Calculated properties

At the GAM level, Ag4NiAu (P4/mmm) (remark: without LO-TO splitting) shows a top optical phonon of 201 cm-1. At the r2SCAN+rVV10 level, Hg(NO3)I (Pnma) (remark: without LO-TO splitting) shows a top optical phonon of 1381 cm-1. At the r2SCAN level, Cu3(PO4)2 (P-1) (remark: without LO-TO splitting) shows a top optical phonon of 1097 cm-1. At the r2SCAN level, Sn2AgNi2Pd (Cmmm) (remark: without LO-TO splitting) shows a top optical phonon of 245 cm-1. According to r2SCAN, Sn3HfS7Se (R3m) (remark: without LO-TO splitting) has a top optical phonon of 334 cm-1. According to r2SCAN, Ru2CaBa3O9 (P-3m1) (remark: without LO-TO splitting) has a top optical phonon of 778 cm-1. At the r2SCAN+U level, Co2ZnSbO6 (P1) (remark: without LO-TO splitting) shows a top optical phonon of 677 cm-1. According to r2SCANh, Ti4Sr3BaO12 (I4mm) (remark: without LO-TO splitting) has a top optical phonon of 808 cm-1. According to r2SCAN+rVV10, TmBi (Fm-3m) (remark: without LO-TO splitting) has a top optical phonon of 119 cm-1. At the optB88-vdW level, GaAl2As3 (R3) (remark: without LO-TO splitting) shows a top optical phonon of 349 cm-1. According to r2SCAN, CoSnS (Pmn21) (remark: has imaginary modes; without LO-TO splitting) has a top optical phonon of 368 cm-1. According to r2SCAN, Hf3AlN (Cmcm) (remark: without LO-TO splitting) has a top optical phonon of 531 cm-1. According to PBEsol, AlZrSc (I4mm) (remark: without LO-TO splitting) has a top optical phonon of 287 cm-1. At the PET-OMAD-S (machine-learned potential) level, WC-type ruthenium monoboride (-2% (10-10) biaxial strain) (remark: without LO-TO splitting) shows a top optical phonon of 601 cm-1. According to HSEsol, HgLaRbBr6 (P312) (under 1 GPa) (remark: without LO-TO splitting) has a top optical phonon of 173 cm-1. At the r2SCAN level, BeO (P42/mnm) (remark: without LO-TO splitting) shows a top optical phonon of 996 cm-1. In experiments on BeO (bromellite, P63mc), the highest zone-centre phonon is 1097 cm⁻¹ (Raman). According to PBEsol, Sn2MnCr3 (P4mm) (remark: without LO-TO splitting) has a top optical phonon of 314 cm-1. According to r2SCAN+rVV10, tetragonal calcium chloride (remark: has imaginary modes; without LO-TO splitting) has a top optical phonon of 259 cm-1. At the r2SCAN+rVV10 level, neptunium triiodide (Cmcm) (remark: without LO-TO splitting) shows a top optical phonon of 130 cm-1. According to SevenNet-0 (machine-learned potential), AlMo8 (C2/m) (remark: without LO-TO splitting) has a top optical phonon of 233 cm-1. At the PBEsol level, ordered Sn0.5Ge2.5N4 (F-43m) (+0.8% (001) biaxial strain) (remark: without LO-TO splitting) shows a top optical phonon of 869 cm-1. At the r2SCAN+rVV10 level, ottemannite tin sesquisulfide (-1% (001) biaxial strain) (remark: without LO-TO splitting) shows a top optical phonon of 325 cm-1. According to r2SCAN, PtCs2F4Cl2 (I4/mmm) (-2% [001] uniaxial strain) (remark: without LO-TO splitting) has a top optical phonon of 561 cm-1. At the N12 level, Ag2MgSiTe4 (I-42m) (remark: without LO-TO splitting) shows a top optical phonon of 356 cm-1.